Simulation summary

## Na2Au2UTe4 (sodium gold uranium telluride) (C2/m)
r2SCAN+rVV10 results
field gradient Vzz (Na): 0.39 ×10²¹ V/m²
field gradient's asymmetry (Na): 0.07
quadrupole coupling size (Na): 0.973 MHz
highest NQR line (Na): 0.487 MHz

## PbCd<sub>2</sub>NpO<sub>6</sub> (R3)
r2SCAN+U results
field gradient Vzz (Pb): 7.12 ×10²¹ V/m²
field gradient's asymmetry (Pb): 0.01

## Hg<sub>2</sub>PCl<sub>2</sub> (C2/m)
r2SCAN+rVV10 results
field gradient Vzz (P): 4.26 ×10²¹ V/m²
field gradient's asymmetry (P): 0.06

## MgBeSi<sub>2</sub>P<sub>4</sub> (I-4)
r²SCAN results
field gradient Vzz (Mg): 0.19 ×10²¹ V/m²
field gradient's asymmetry (Mg): 0.00
quadrupole coupling size (Mg): 0.912 MHz
highest NQR line (Mg): 0.274 MHz
field gradient Vzz (Be): 0.13 ×10²¹ V/m²
field gradient's asymmetry (Be): 0.00

## Ca<sub>6</sub>Pd<sub>5</sub>In (Immm)
r²SCAN results
field gradient Vzz (In): -1.40 ×10²¹ V/m²
field gradient's asymmetry (In): 0.69
quadrupole coupling size (In): 26.0 MHz
highest NQR line (In): 4.17 MHz

## RbNiPuS3 (Cmcm)
r²SCAN results
field gradient Vzz (Rb): 2.46 ×10²¹ V/m²
field gradient's asymmetry (Rb): 0.76
quadrupole coupling size (Rb): 7.93 MHz
highest NQR line (Rb): 4.33 MHz
field gradient Vzz (Ni): -11.0 ×10²¹ V/m²
field gradient's asymmetry (Ni): 0.35

## Ni<sub>8</sub>GaB<sub>2</sub> (C2/m)
r²SCAN results
field gradient Vzz (Ga): 2.54 ×10²¹ V/m²
field gradient's asymmetry (Ga): 0.80
quadrupole coupling size (Ga): 10.5 MHz
highest NQR line (Ga): 5.79 MHz
field gradient Vzz (B): 0.35 ×10²¹ V/m²
field gradient's asymmetry (B): 0.58

## Ti3Ir2CuGa2Al (Amm2)
r²SCAN results
field gradient Vzz (Cu): 1.90 ×10²¹ V/m²
field gradient's asymmetry (Cu): 0.33
quadrupole coupling size (Cu): 10.1 MHz
highest NQR line (Cu): 5.13 MHz
field gradient Vzz (Ga): 6.21 ×10²¹ V/m²
field gradient's asymmetry (Ga): 0.64

## Ba<sub>2</sub>ZnAl<sub>4</sub>Si<sub>3</sub> (P-4m2)
r²SCAN results
field gradient Vzz (Ba): -2.13 ×10²¹ V/m²
field gradient's asymmetry (Ba): 0.06
quadrupole coupling size (Ba): 12.2 MHz
highest NQR line (Ba): 6.08 MHz
field gradient Vzz (Zn): -5.24 ×10²¹ V/m²
field gradient's asymmetry (Zn): 0.00

## Bi6CdO4(PO4)4 (P-1)
r²SCAN results
field gradient Vzz (Cd): 9.56 ×10²¹ V/m²
field gradient's asymmetry (Cd): 0.91

## EuScGe (I4/mmm)
r²SCAN results
field gradient Vzz (Eu): -1.90 ×10²¹ V/m²
field gradient's asymmetry (Eu): 0.00
quadrupole coupling size (Eu): 41.4 MHz
highest NQR line (Eu): 12.4 MHz
field gradient Vzz (Sc): 3.25 ×10²¹ V/m²
field gradient's asymmetry (Sc): 0.13

## Ca<sub>2</sub>RhIr<sub>3</sub>Ga<sub>4</sub> (P-4m2)
r²SCAN results
field gradient Vzz (Ca): -0.32 ×10²¹ V/m²
field gradient's asymmetry (Ca): 0.49
quadrupole coupling size (Ca): 0.319 MHz
highest NQR line (Ca): 0.067 MHz
field gradient Vzz (Rh): 8.84 ×10²¹ V/m²
field gradient's asymmetry (Rh): 0.00

## Li<sub>2</sub>AgOsCl<sub>8</sub> (P-1)
r2SCAN+rVV10 results
field gradient Vzz (Li): -0.064 ×10²¹ V/m²
field gradient's asymmetry (Li): 0.95
quadrupole coupling size (Li): 0.062 MHz
highest NQR line (Li): 0.035 MHz
field gradient's asymmetry (Ag): 0.50

## orthoferrite EuFeO<sub>3</sub> (Pnma)
r2SCAN+U results
field gradient Vzz (Fe): 1.42 ×10²¹ V/m²
field gradient's asymmetry (Fe): 0.37

## C<sub>15</sub>H<sub>13</sub>Cl<sub>3</sub>N<sub>3</sub>NdO (P-1)
r2SCAN+rVV10 results
field gradient Vzz (O): -14.0 ×10²¹ V/m²
field gradient's asymmetry (O): 0.73
quadrupole coupling size (O): 8.67 MHz
highest NQR line (O): 2.40 MHz

## La<sub>2</sub>Ni<sub>2</sub>Ga (Immm)
r²SCAN results
field gradient Vzz (La): 8.67 ×10²¹ V/m²
field gradient's asymmetry (La): 0.34
quadrupole coupling size (La): 43.2 MHz
highest NQR line (La): 9.14 MHz
field gradient Vzz (Ni): 6.46 ×10²¹ V/m²
field gradient's asymmetry (Ni): 0.05